Computed values

We ran r2SCAN meta-GGA on Ca5YAu6 [Immm] and found that its (ρλ)_max (worst transport axis) is 14.8 ×10⁻¹⁶ Ω m².

When anti-Ruddlesden-Popper Ba$_{4}$Sb$_{2}$O is calculated with r2SCAN+SOC (remark: The undoped crystal's own electrons and holes change the coefficient by 10 μV/K or more up to 10¹⁸ per cm³ at 900 K, and the second set's often at heavier doping and lower temperature too. Those values hang on the gap, and on giving electrons and holes the same relaxation time. r2SCAN usually makes a gap too narrow. HSE06 gives these bands a gap of 0.95 eV), the relaxation-time-normalized electrical conductivity of the undoped crystal parallel to the a axis at 600 K is 0.0029 ×10¹⁸ per Ω m s, the relaxation-time-normalized electrical conductivity of the undoped crystal parallel to the a axis at 900 K is 0.059 ×10¹⁸ per Ω m s, the conductivity-to-relaxation-time ratio (undoped, c direction, 600 K) is 0.00046 ×10¹⁸ per Ω m s and the conductivity-to-relaxation-time ratio (undoped, c direction, 900 K) is 0.010 ×10¹⁸ per Ω m s.

We ran r2SCAN with HSE06 band edges on Bi vacancy in Y3BiO7 [P-1] (site 1b at 0 0 0.5, in equilibrium with the phases into which the crystal would decompose) and found that its E$_{form}$ at the VBM (q = -5) is 15.63 eV.

When the orthorhombic Ta$_{3}$S$_{2}$ (010)/half-Heusler ZrCoBi (110) interface is calculated with r2SCAN+rVV10 (remark: this method failed a lab check: work of separation), the ideal work of separation is 1.25 J/m².

We ran r2SCAN+rVV10 on WMo$_{3}$Te$_{2}$Se$_{2}$S$_{4}$ [P3m1, trigonal] (at 600 K) and found that its median speed of heat-carrying phonons along the highest-κ direction is 2.4 km s⁻¹ and its median phonon lifetime (heat-carrying modes, κ$_{max}$ direction) is 18 ps.

When a random alloy of Pt$_{0.25}$Mo$_{0.75}$S$_{2}$ [R3m, rhombohedral] is calculated with r2SCAN+rVV10 (remark: The cell didn't keep the structure that is given, since its atoms lie 0.32 Å (rms) from their sites, so its values are those of a distorted form), the cell volume per atom is 19.2 Å³/atom.

When SrHOI [P6$_{3}$mc, hexagonal] (-1% biaxial strain in the (0001) plane) is calculated with HSE06 hybrid DFT, the calculated minimum vertical band gap is 4.584 eV.

We ran HSE06 hybrid DFT on interstitial O in amorphous Al2SiO5 (mean over sites) (remark: this method failed its lab check; a learned potential made the glass; HSE06 spreads holes too much in silica) and found that its ε(+1/0) − E$_{v}$ is 1.08 eV, its E$_{c}$ − ε(+1/0) is 4.65 eV, its ε(0/-1) − E$_{v}$ is 2.44 eV, its E$_{c}$ − ε(0/-1) is 3.30 eV, its ε(-1/-2) − E$_{v}$ is 1.97 eV and its E$_{c}$ − ε(-1/-2) is 3.77 eV.

When ScPd$_{4}$ [Imma, orthorhombic] is calculated with r2SCAN meta-GGA, the partial DOS of Sc 3d states at E$_{F}$ per eV and Sc atom is 0.26 and the partial DOS of Pd 4d states at E$_{F}$ per eV and Pd atom is 0.51.

We ran r2SCAN meta-GGA on CaTaAs$_{2}$ [R$\bar{3}$m, rhombohedral] and found that its λ$_{dip}$ (reflectance) is 530 nm and its reflectivity at the dip is 30 %.

When krypton (Kr) [P6$_{3}$/mmc, hexagonal] (at 3 GPa) is calculated with rVV10, the lowest zone-center optical phonon frequency (negative if imaginary) is 47.65 cm-1.

We ran r2SCAN+rVV10 on the MAX-phase Ti$_{2}$AlN (0001)/monoclinic LaNbO$_{4}$ (22$\bar{1}$) interface and found that its shortest interatomic distance across the interface is 1.98 Å and its interface dipole barrier is 1.34 eV.

When ZnGaAlSe$_{4}$ [I$\bar{4}$, tetragonal] is calculated with r2SCAN shifted to the HSE06 gap, the threshold energy for direct absorption of 1 per micrometer is 3.03 eV, the calculated offset of the absorption onset above the band gap is 0.03 eV, the threshold energy for direct absorption of 10 per micrometer is 3.75 eV, the α at 589 nm (direct transitions only) is 0.00 per μm and the ideal PCE at 0.5 μm absorber thickness (direct transitions only) is 4.2 %.

When L12 Mn$_{3}$Ge [Pm$\bar{3}$m, cubic] is calculated with r2SCAN meta-GGA, the ħω_p is 2.04 eV, the root-mean-square Fermi velocity is 2.09 ×10⁵ m/s and the ρ$_{0}$ × λ is 26.4 ×10⁻¹⁶ Ω m².

When Mo(110) on YF3(010) (β-YF3 structure) is calculated with r2SCAN+rVV10, the interfacial spacing d is 2.24 Å.

When ZnHg4Se2Te3 [C2/m] (on the lattice of CdHg4Se2Te3) is calculated with PBEsol+D3(BJ), the density of states within about 0.2 eV of the Fermi energy is 0.480 states/eV per atom.

When SnSb$_{2}$Te$_{4}$ [R$\bar{3}$m, rhombohedral] is calculated with r2SCAN+rVV10, the total magnetic moment per atom is 0.00 μB/atom.

When Y4GeBi2Se [P2/m] is calculated with r2SCAN+rVV10, the DOS at E$_{F}$ with SOC is 0.14 per eV per atom.

When H2MnO7P2 [C2/c] is calculated with r2SCAN+U, the √⟨u_a²⟩ of Mn at 298 K is 0.090 Å, the u$_{rms}$(Mn) along b at 298 K is 0.085 Å, the root mean square atomic displacement (Mn, ∥ c, 298 K) is 0.097 Å, the √⟨u_a²⟩ of H at 298 K is 0.162 Å, the u$_{rms}$(H) along b at 298 K is 0.132 Å and the root mean square atomic displacement (H, ∥ c, 298 K) is 0.155 Å.

When Nb$_{2}$Ni$_{9}$Zn [P4/mmm, tetragonal] is calculated with r2SCAN meta-GGA, the CIE 1976 lightness is 84, the CIELAB a* is 0.00, the CIELAB b* is 0.00 and the CIELAB chroma C* is 0.00.

We ran r2SCAN+U on cerium phosphate (CePO$_{4}$) [P6$_{2}$22, hexagonal] (at 600 K) and found that its median phonon mean free path for heat conduction is 13 nm, its median group speed of heat-conducting phonon modes is 2.9 km s⁻¹ and its median relaxation time τ of the heat carriers is 3.8 ps.

When DyCrTeO6 [P-31c] (at 600 K) is calculated with r2SCAN+U, the cubic anharmonic force as a percentage of the harmonic force at classical thermal displacements is 19, the four-phonon share of heat-carrying phonon scattering in per cent is 7 and the coherences' conductivity κ$_{C}$ as a percentage of total lattice thermal conductivity is 7.

We ran r2SCAN meta-GGA on Ca$_{3}$Th$_{2}$HfP$_{6}$ [C2/m, monoclinic] and found that its cell volume per atom is 24.2 Å³/atom.

We ran r2SCAN+rVV10 on La$_{6}$SnS$_{4}$ [Cmcm, orthorhombic] and found that its number of 5d electrons per lanthanum atom in filled states is 2.1, its La 5d-band center vs. E$_{F}$ (occupied states) is -2.70 eV, its number of 4f electrons per lanthanum atom in filled states is 0.2, its La 4f-band center vs. E$_{F}$ (occupied states) is -2.27 eV, its number of 5s electrons per tin atom in filled states is 1.3 and its Sn 5s-band center vs. E$_{F}$ (occupied states) is -7.07 eV.

We ran r2SCAN meta-GGA on Ca3Hg2In [P4/mmm] and found that its DOS at E$_{F}$ with SOC is 0.46 per eV per atom.

We ran HSE06 hybrid DFT on Bi$_{4}$O$_{5}$F$_{2}$ [P$\bar{1}$, triclinic] and found that its calculated bandgap is 3.50 eV.

We ran HSE06 hybrid DFT on Rb$_{5}$Hg$_{3}$F$_{12}$ [P$\bar{6}$2m, hexagonal] and found that its calculated energy gap for one spin direction is 4.73 eV.

We ran r2SCAN+rVV10 on ZrSnSeS$_{3}$ [Pmn2$_{1}$, orthorhombic] and found that its rms atomic displacement of zirconium per Cartesian direction at 0 K is 0.047 Å, its rms atomic displacement of tin per Cartesian direction at 0 K is 0.044 Å, its rms atomic displacement of selenium per Cartesian direction at 0 K is 0.044 Å and its rms atomic displacement of sulfur per Cartesian direction at 0 K is 0.053 Å.

When CoAg2Cu2Al5 [Cm] is calculated with PBEsol+DMFT, the highest long-lived on-site d-electron moment in the paramagnetic (PM) phase is 0.123 μB, the maximum equal-time d-shell moment is 1.317 μB and the quasiparticle mass renormalization is 1.132.

We ran r2SCAN with HSE06 band edges on a missing Nb atom in Ba$_{2}$LaNbO$_{6}$ [C2/m, monoclinic] and found that its unpaired electron number in the q = +3 state is 0.00, its unpaired electron number in the q = +2 state is 1, its unpaired electron number in the q = +1 state is 0.00, its unpaired electron number in the q = -1 state is 0.00 and its unpaired electron number in the q = -3 state is 0.00.

We ran r2SCAN meta-GGA on Ba4Pd3Au [Pmm2] (remark: metallic, and in good metals electrons carry most of the heat) and found that its B/G ratio is 2.26, its longitudinal wave speed c$_{L}$ is 2.75 km s⁻¹, its transverse elastic wave velocity v$_{t}$ is 1.45 km s⁻¹, its mean sound velocity v$_{m}$ is 1.62 km s⁻¹, its θ$_{D}$ is 153 K and its minimum phonon thermal conductivity is 0.32 W m-1 K-1.

When EuO(NO$_{3}$) [Aem2, orthorhombic] is calculated with r2SCAN+rVV10, the Eu atomic magnetic moment μ(Eu) is 5.96 μB.